Calculated properties

r2SCAN gives interstitial F in Zr2V2C3 [C2/m] a binding energy of a single interstitial F atom of 2.80 eV, a relaxation volume of one F interstitial of 8.1 Å³ and a total magnetic moment of the cell with one extra F atom relative to the pristine cell of 0.00 μ_B.
r2SCAN gives interstitial F in Hf8N5 [P-4m2] a binding energy of a single interstitial F atom of 3.03 eV, a relaxation volume of one F interstitial of 4.0 Å³ and a total magnetic moment of the cell with one extra F atom relative to the pristine cell of 0.88 μ_B.